Simulation summary

Mn$_{2}$SSe (Pmmn, No. 59) / DFT-HSE06 / calculated E$_{g}$ 2.05 eV
ErGa$_{3}$Mg (Cmcm, No. 63) / a learned potential, quasi-harmonic to first order, on a structure that the potential relaxed and DFT didn't / direction-averaged linear CTE at 300 K (MLIP) 14.7 10⁻⁶/K / mean linear thermal expansion coefficient from 300 to 1000 K predicted by a machine-learning potential 15.1 10⁻⁶/K / Grüneisen parameter γ at 300 K (MLIP) 1.42 / thermal pressure coefficient αK_T at 300 K (MLIP) 2.76 MPa/K / linear thermal expansion coefficient along the a axis at 300 K from a machine-learning potential 13.5 10⁻⁶/K / MLIP-predicted axial thermal expansion coefficient α$_{b}$ at 300 K 12.9 10⁻⁶/K
CsNbWO6 (Imma) / DFT-HSE06 / ε$_{∞}$ 4.75 / frequency of the lowest Γ-point optical mode -194 1/cm / highest zone-centre vibrational frequency including the LO shift 971 1/cm
Lu2Co3OsSi4 (P-4m2) / DFT-r2SCAN / mass density 9.40 g/cm3 / energy above the convex hull of competing phases 9 meV atom⁻¹ / E$_{coh}$ 5.70 eV per atom / density of states at the Fermi level 0.37 per eV per atom
Hg$_{2}$O$_{6}$WZn (R$\bar{3}$, No. 148) / DFT-r2SCAN / formation energy per atom -1.34 eV per atom
LiH (Fm-3m) / GW (G0W0 from PBE) / calculated E$_{g}$ 4.83 eV
BaGa$_{2}$Zn$_{2}$ (I4/mmm, No. 139) / DFT-r2SCAN / atomic volume 22.0 Å³ per atom
Li$_{4}$MnO$_{3}$ (Imm2, No. 44) / DFT-r2SCAN / mass density 2.71 g/cm3 / energy above the convex hull of competing phases 142 meV atom⁻¹ / E$_{coh}$ 4.09 eV per atom
ClH$_{2}$STl (Pmma, No. 51) / r²SCAN+rVV10 / net magnetization 0.00 Bohr magnetons per atom
BeGeSc (I4$_{1}$md, No. 109) / DFT-r2SCAN / mass density 4.48 g/cm3 / energy above the convex hull of competing phases 25 meV atom⁻¹ / E$_{coh}$ 4.53 eV per atom / density of states at the Fermi level 0.37 per eV per atom
LuRu$_{2}$Si$_{2}$ (I4/mmm, No. 139) / r²SCAN+rVV10 / mass density 9.00 g/cm3 / energy above the convex hull of competing phases -113 meV atom⁻¹ / E$_{coh}$ 6.45 eV per atom / density of states at the Fermi level 0.43 per eV per atom
Li$_{2}$O (Fm$\bar{3}$m, No. 225), under an applied pressure of 10 GPa / DFT-PBEsol / conduction-band effective mass 0.49 m₀
F$_{4}$Si (I$\bar{4}$3m, No. 217) / DFT-r2SCAN / mass density 2.24 g/cm3 / energy above the convex hull of competing phases -3342 meV atom⁻¹ / E$_{coh}$ 5.02 eV per atom [experiment: density 2.18 g/cm³]
Sb2Al2P3As (P3m1) / DFT (LDA) / N(E) within ~0.2 eV of E$_{F}$ 0.371 states/eV per atom
NbO$_{4}$Sm (P2$_{1}$/c, No. 14) / r²SCAN, at 300 K with vibrations / r2SCAN volume at 300 K including vibrational effects 13.08 Å³ per atom
cubic Laves phase Al$_{2}$Sc / DFT-r2SCAN / highest zone-centre vibrational wavenumber excluding the longitudinal-optical (LO) shift 475 1/cm / frequency of the lowest-lying optical mode 176 1/cm / RMS phonon frequency 249 1/cm